Calculated properties

Compound & Space group & Case & Theory & Remark & Result \\
\hline
CaMg$_{30}$NbO$_{32}$ & P4/mmm, no. 123 & - & r²SCAN shifted to the HSE06 gap & - & n(0) 1.75; electronic contribution to the dielectric constant 3.05; index of refraction n for 589 nm light 1.77; birefringence Δn at long wavelengths 0.025; double refraction for 589 nm light 0.034; direct absorption onset at α = 1 μm⁻¹ 3.10 eV \\
Mg3HfTi2Ag6 & Cmmm & - & HSE06 hybrid DFT & - & density of states N(E) averaged over approximately E$_F$ ± 0.4 eV 0.446 states/eV per atom; spin polarisation near the Fermi level 6.45 %; maximum spin magnetic moment on a single atom 1.256 Bohr magnetons \\
Fr2TlF4 & I4/mmm & - & r2SCAN meta-GGA & - & average Bader volume per Fr atom 40.8 Å3; average Bader volume per Tl atom 19.4 Å3; average Bader volume per F atom 16.8 Å3 \\
GaAl$_2$Sb$_3$ & Pmn2$_1$, no. 31 & - & PET-OMat-S (machine-learned potential) & - & formation energy per atom -0.14 eV/atom \\
Ba$_2$AgAu$_4$Sb$_3$ & P$\bar{4}$m2, no. 115 & - & r²SCAN+SOC & - & cell volume per atom 25.9 Å³/atom \\
Rb2CuAuS2 & C2/m & - & r²SCAN+rVV10 & - & Pugh's ratio B/G 2.53; P-wave velocity V$_P$ 2.66 km/s; shear wave velocity 1.35 km/s; average sound speed v$_{avg}$ 1.52 km/s; characteristic Debye temperature Θ 144 K; minimum lattice thermal conductivity κ$_{min}$ 0.30 W/(m K) \\
Zn$_2$SnGeAs$_4$ & I$\bar{4}$, no. 82 & - & r2SCAN meta-GGA & - & average phonon frequency of the Zn atoms 148 cm-1; average phonon frequency of the Sn atoms 138 cm-1; average phonon frequency of the Ge atoms 188 cm-1; average phonon frequency of the As atoms 177 cm-1 \\
stannite CZGeSe & I$\bar{4}$2m, no. 121 & - & r2SCAN meta-GGA & - & bulk elastic modulus 68 GPa \\
BaNiGe & Pnma, no. 62 & - & r2SCAN meta-GGA & - & real relative permittivity (n² − k²) at 633 nm 0.96; imaginary relative permittivity (2nk) at 633 nm 9.7 \\
TmMo$_6$Se$_8$ & R$\bar{3}$, no. 148 & - & r2SCAN meta-GGA & - & wavelength of the dip in R(λ) 400 nm; reflectance at the dip 41 % \\
Ba$_3$Ag$_4$Au$_4$ & Immm, no. 71 & - & r2SCAN meta-GGA & - & imaginary part of the interband dielectric function at 3 eV 5.7; imaginary part of the interband dielectric function at 5 eV 5.0 \\
Ru$_2$AgP$_3$ & Pm, no. 6 & - & r²SCAN+rVV10 & - & D$_{calc}$ 7.51 g/cm3; signed distance to the hull of all other phases (positive above) 92 meV atom⁻¹; cohesion energy 5.00 eV/atom \\
manganese metatitanate (MnTiO$_3$) & P$\bar{1}$, no. 2 & - & r²SCAN+U & - & mean Mn spin magnetic moment including the spin polarization it induces 5 Bohr magnetons \\
Zr5Ir3 & P63/mcm & - & r2SCAN meta-GGA & without LO-TO splitting & highest optical phonon frequency at Γ 284 cm-1 \\
Sr$_3$AgSn$_3$ & C2/m, no. 12 & - & r2SCAN meta-GGA & - & elastic stiffness C44 31.4 GPa; elastic stiffness C55 26.2 GPa; elastic stiffness C66 22.7 GPa; elastic stiffness C15 4.7 GPa; elastic stiffness C25 2.0 GPa; elastic stiffness C35 3.0 GPa \\
KSnAs & P6$_3$mc, no. 186 & (10$\bar{1}$0) in-plane biaxial strain of +2% & WC & - & m$_h$* (harmonic average over directions) 0.342 mₑ; strain-induced change in total energy 3.618 meV atom⁻¹; half-trace of the in-plane stress tensor (compression negative) 1.015 GPa \\